Calculated properties

Calculations on CaY2F8 (space group Cm) with r2SCAN+SOC yield a valence-band spin splitting Δ<sub>v</sub> of 0.00 meV and an energy separation of the spin-split conduction bands of 0.00 meV. With r2SCAN+SOC, we obtain for K3YSc2S6 (space group C2/m) a valence-band spin splitting Δ<sub>v</sub> of 0.00 meV, a VB spin-splitting coefficient α of 0.00 eV Å, an energy separation of the spin-split conduction bands of 0.00 meV and a conduction-band spin-splitting coefficient α of 0.00 eV Å. With r2SCAN+SOC, we obtain for orthorhombic Na1 O6 Sc1 Se2 (space group Pnma) a valence-band spin splitting Δ<sub>v</sub> of 0.00 meV, a VB spin-splitting coefficient α of 0.00 eV Å, an energy separation of the spin-split conduction bands of 0.00 meV and a conduction-band spin-splitting coefficient α of 0.00 eV Å. With r2SCAN+SOC, we obtain for scheelite-type YVO<sub>4</sub> (space group I4<sub>1</sub>/a) a valence-band spin splitting Δ<sub>v</sub> of 0.00 meV, a VB spin-splitting coefficient α of 0.00 eV Å, an energy separation of the spin-split conduction bands of 0.00 meV and a conduction-band spin-splitting coefficient α of 0.00 eV Å.